DFT results

crystal; space group; theory; result
orthorhombic Cu2Ta2Se5; Cmcm; r2SCAN+rVV10; "volume of the conventional unit cell 723.6 Å³; number of atoms in the cell 36"
InTiWN2; Amm2; r²SCAN; cell volume V (160 atoms) 2208 Å³
tetragonal In2S2Se; I41md; GGA-PBEsol; "unit cell volume 609.4 Å³; number of atoms in the cell 20; volume per atom 30.47 Å³"
BaAgHgF6; P1; r²SCAN; "unit-cell volume (9 atoms) 160.7 Å³; volume per atom 17.86 Å³"
orthorhombic Li6Sr3Ta2O11; Pmma; r²SCAN; "unit cell volume 511.7 Å³; number of atoms in the cell 44"
monoclinic HgCN2; P21/c; r2SCAN+rVV10; "volume of the conventional unit cell (Z = 4) 240.3 Å³; volume per atom 15.02 Å³"
TiPt2Ga; P63/mmc; GGA-PBEsol; volume of the conventional unit cell (8 atoms) 126.2 Å³
orthorhombic TiPtSi2; Pmma; GGA-PBE; "unit-cell volume (8 atoms) 119.8 Å³; volume per atom 14.98 Å³"